* C5H5BO4 (P2_1/c): r2SCAN+rVV10 shifted to the HSE06 gap refractive index at 589 nm (at 26° from a) 1.51, refractive index at 589 nm (along b) 1.91, refractive index at 589 nm (at 32° from c) 1.95
* TaK2FrPo4 (I-42m): r2SCAN shifted to the HSE06 gap + SOC refractive index at 589 nm (across c) 2.93, refractive index at 589 nm (along c) 2.83
* BaCoWO6 (C2): r2SCAN+U shifted to the HSE06 gap refractive index at 589 nm (at 9° from c) 2.17, refractive index at 589 nm (nearly perpendicular to the bc plane) 2.40, refractive index at 589 nm (along b) 2.43
* MnYCsBr6 (P312): r2SCAN+U+rVV10 shifted to the HSE06 gap refractive index at 589 nm (across c) 1.78, refractive index at 589 nm (along c) 1.76